Calculated properties

Task: estimate the r2SCAN meta-GGA result for Sc3Co6Cd2In (space group C2/m).
Answer: average distance between In and its 14 nearest neighbours 2.891 Å and average distance between Cd and its 14 nearest neighbours 2.888 Å